Calculated properties

* TlY(AsO₄)₂ in I-4m2: r²SCAN+SOC spin splitting ΔE_VB 0.00 meV, conduction-electron spin splitting 0.00 meV
* C₈H₈N₄O₂S in Cc: r²SCAN+SOC spin splitting ΔE_VB 0.00 meV, conduction-electron spin splitting 0.00 meV
* C₂H₂Cl₂N₂PbS₂ in P2₁2₁2₁: r²SCAN+SOC spin splitting ΔE_VB 6 meV, valence-band spin-splitting coefficient α 0.18 eV Å, conduction-electron spin splitting 150 meV, coefficient α of the linear-in-k spin splitting in the conduction band 0.62 eV Å
* cubic Rb₃Bi: r²SCAN+SOC spin splitting ΔE_VB 0.00 meV, valence-band spin-splitting coefficient α 0.00 eV Å, conduction-electron spin splitting 0.00 meV, coefficient α of the linear-in-k spin splitting in the conduction band 0.00 eV Å
* Al₂O₃ in P2₁/c: r²SCAN+SOC spin splitting ΔE_VB 0.00 meV, valence-band spin-splitting coefficient α 0.00 eV Å, conduction-electron spin splitting 0.00 meV, coefficient α of the linear-in-k spin splitting in the conduction band 0.00 eV Å
* Tl₂PbI₂Br₂ in I4/mmm: r²SCAN+SOC spin splitting ΔE_VB 0.00 meV, valence-band spin-splitting coefficient α 0.00 eV Å, conduction-electron spin splitting 0.00 meV, coefficient α of the linear-in-k spin splitting in the conduction band 0.00 eV Å
* Na₂HPO₃·5H₂O in Pmn2₁: r²SCAN+SOC spin splitting ΔE_VB 0.00 meV, conduction-electron spin splitting 0.00 meV
* BaPb₂P₂ in R-3m: r²SCAN+SOC spin splitting ΔE_VB 0.00 meV, valence-band spin-splitting coefficient α 0.00 eV Å, conduction-electron spin splitting 0.00 meV, coefficient α of the linear-in-k spin splitting in the conduction band 0.00 eV Å